## GaBPSb (P3m1), at 1.5 GPa
PBEsol results
volumetric strain: -1.570 %